crystal & symmetry & method & result \\
\hline
tetragonal Cu₂CaO₄ & I4₁/a, no. 88 & Boltzmann equation in r2SCAN+U+rVV10 & coherence fraction κC/κL at 300 K (r2SCAN+U, BTE) 1.66 %; κ_lat along the lowest-conductivity axis (T = 300 K, BTE, r²SCAN+U) 17.09 W/(m·K); κ_lat anisotropy ratio (max/min) at 300 K from BTE calculations using r2SCAN with a Hubbard U correction 1.30; average phonon linewidth-to-frequency ratio at 300 K from the Boltzmann transport equation with r2SCAN+U 0.90 %; κl,avg (300 K, phonon BTE, r2SCAN+U) 18.82 W/(m·K) \\
trigonal Mn₂BiO₆ & P-31m, no. 162 & Boltzmann equation in r2SCAN+U & coherence fraction κC/κL at 300 K (r2SCAN+U, BTE) 4.45 %; average phonon linewidth-to-frequency ratio at 300 K from the Boltzmann transport equation with r2SCAN+U 0.93 % \\